When SnTi6Zn (P4/mmm, tetragonal) is calculated with PBEsol, the volume of the unit cell (8 atoms) is 131.0 Å³.
We ran r2SCAN on UNi2As2 (P4/nmm) and found that its volume of the unit cell is 161.7 Å³ and its number of formula units Z is 2.
We ran PBEsol on CaRu2S6 (P-31m, trigonal) and found that its volume of the unit cell is 159.3 Å³ and its number of atoms in the cell is 9.
When O5V2 (Pnnm, orthorhombic) is calculated with r2SCAN+U, the volume of the unit cell is 364.6 Å³, the number of formula units Z is 4 and the volume per atom is 13.02 Å³.
We ran r2SCAN on ThNF (R-3m) and found that its volume of the unit cell (hexagonal axes, 18 atoms) is 282.8 Å³.
We ran r2SCAN+rVV10 on FNaO4SZn (C2/c, monoclinic) and found that its volume of the unit cell is 362.2 Å³ and its number of atoms in the cell is 32.
When Co2Ge2NbSi2Y (Pmma, orthorhombic) is calculated with r2SCAN, the volume of the unit cell (16 atoms) is 247.4 Å³.
When YPdIn (P-62m) is calculated with r2SCAN, the volume of the unit cell is 195.8 Å³ and the number of formula units Z is 3.
We ran r2SCAN on As3Fe4GeSr2 (Pmn21, orthorhombic) and found that its volume of the unit cell (Z = 2) is 398.0 Å³ and its volume per atom is 19.90 Å³.
When MoAl2 (Cmmm) is calculated with SevenNet-l3i5 (machine-learned potential), the volume of the unit cell is 183.0 Å³, the number of atoms in the cell is 12 and the volume per atom is 15.25 Å³.
When Ta2MoGa (Fm-3m) is calculated with PBE, the volume of the unit cell is 268.9 Å³ and the number of atoms in the cell is 16.
We ran PET-OMat-S (machine-learned potential) on GeLa2Pt2Si3 (Amm2, orthorhombic) and found that its volume of the unit cell is 322.3 Å³, its number of formula units Z is 2 and its volume per atom is 20.14 Å³.
We ran PET-OMAD-S (machine-learned potential) on HfCu2 (I4/mmm) and found that its volume of the unit cell (6 atoms) is 87.66 Å³.
When Li7CuCo8C32O32 (P-43m) is calculated with r2SCAN, the volume of the unit cell is 1384 Å³ and the number of atoms in the cell is 80.
When Na2Nb3Tc3Te6 (P-6, hexagonal) is calculated with r2SCAN, the volume of the unit cell is 355.5 Å³ and the number of atoms in the cell is 14.
When GeNbSbO5 (Cmcm) is calculated with r2SCAN+rVV10, the volume of the unit cell (Z = 4) is 412.8 Å³.
We ran SevenNet-l3i5 (machine-learned potential) on Os4GeSi3 (R3) and found that its volume of the unit cell (hexagonal axes) is 335.3 Å³ and its number of formula units Z is 3.
When Sr2ScVO6 (I4/m) is calculated with r2SCAN, the volume of the unit cell is 243.6 Å³, the number of formula units Z is 2 and the volume per atom is 12.18 Å³.
When CuNi (P-6m2, hexagonal) is calculated with PBEsol, the volume of the unit cell (2 atoms) is 21.72 Å³ and the volume per atom is 10.86 Å³.
When AgAlZn (Ama2, orthorhombic) is calculated with r2SCAN, the volume of the unit cell (12 atoms) is 188.0 Å³ and the volume per atom is 15.67 Å³.
We ran r2SCAN on AlNbPt (Pnma, orthorhombic) and found that its volume of the unit cell is 190.7 Å³, its number of formula units Z is 4 and its volume per atom is 15.89 Å³.
We ran r2SCAN on Cu7Pt5 (C2/m, monoclinic) and found that its volume of the unit cell is 318.1 Å³ and its number of formula units Z is 2.
We ran MACE-MPA-0 (machine-learned potential) on MnTe (Cmcm, orthorhombic) (remark: doubtful) and found that its volume of the unit cell (8 atoms) is 191.4 Å³.
We ran PBEsol on MnNb11Si24 (C222, orthorhombic) and found that its volume of the unit cell is 1019 Å³ and its number of atoms in the cell is 72.
We ran PBEsol on Li7P (Fm-3m, cubic) and found that its volume of the unit cell is 513.7 Å³ and its number of formula units Z is 4.
We ran r2SCAN+rVV10 on SeSnTeZn (Pmn21, orthorhombic) and found that its volume of the unit cell is 239.4 Å³ and its number of formula units Z is 2.
We ran r2SCAN+rVV10 on PbSb2Te4 (R-3m, rhombohedral) and found that its volume of the unit cell (hexagonal axes) is 697.4 Å³ and its number of atoms in the cell is 21.
When Sr4NiPtZn2N2 (I4/mmm) is calculated with MS-B86bl, the volume of the unit cell (20 atoms) is 449.2 Å³.
When AuCu2GaS4 (P1, triclinic) is calculated with PBEsol, the volume of the unit cell (16 atoms) is 299.0 Å³ and the volume per atom is 18.69 Å³.
When AlN4Y3 (P-43m, cubic) is calculated with PET-MAD-S 1.6 (machine-learned potential), the volume of the unit cell (8 atoms) is 128.2 Å³.
We ran r2SCAN+U on BaCoF4 (Cc, monoclinic) and found that its volume of the unit cell is 358.6 Å³ and its number of formula units Z is 4.
We ran r2SCAN+rVV10 on Li3Zr2TiRh3Sn2Ge (I-4m2) and found that its volume of the unit cell (24 atoms) is 373.4 Å³.